DFT results

| crystal | symmetry | theory | remark | result |
|---|---|---|---|---|
| ScIn2GaN4 | Cmmm | PET-OMat-S (machine-learned potential) | - | unit cell volume 384.5 Å³; number of atoms in the cell 32 |
| SnMnPd<sub>2</sub> | Fm-3m | DFT (r2SCAN) | - | volume of the conventional unit cell 260.8 Å³; number of formula units Z 4 |
| CSi<sub>2</sub> | P3m1 | DFT (PBE) | - | volume of the unit cell (Z = 2) 77.53 Å³ |
| AuCs<sub>2</sub>As | Cmcm | PET-OMAD-S+D3(BJ) (machine-learned potential) | doubtful: it relaxed to a cell whose proportions differ from the given one's by over 8% | unit cell volume (16 atoms) 510.6 Å³ |
| PdIr<sub>3</sub>Y<sub>4</sub> | P4/mmm | rMS-RPBEl | - | unit cell volume (Z = 1) 162.5 Å³ |
| CuTi<sub>4</sub>O<sub>2</sub> | Cmcm | DFT (r2SCAN) | - | volume of the conventional unit cell 335.2 Å³; number of atoms in the cell 28 |
| CdPbTe<sub>2</sub> | P-6m2 | PBE+D3(BJ) | - | unit-cell volume 309.8 Å³; number of formula units Z 2; volume per atom 38.73 Å³ |
| Ga<sub>2</sub>Pt<sub>2</sub>Te<sub>5</sub> | Pm | r2SCAN+rVV10 | - | cell volume V (9 atoms) 250.2 Å³ |
| pyrochlore bismuth iridate | - | DFT (r2SCAN) | - | unit cell volume 1104 Å³; number of formula units Z 8; volume per atom 12.55 Å³ |
| La5Lu3O12 | Pm | MACE-MPA-0+D3(BJ) (machine-learned potential) | - | cell volume V 284.4 Å³; number of atoms in the cell 20 |
| Mg4PtAgGe2 | P-6m2 | DFT (r2SCAN) | - | unit cell volume (8 atoms) 148.3 Å³ |
| Ga<sub>4</sub>O<sub>5</sub> | C2/m | DFT (r2SCAN) | - | cell volume (Z = 4) 421.9 Å³; volume per atom 11.72 Å³ |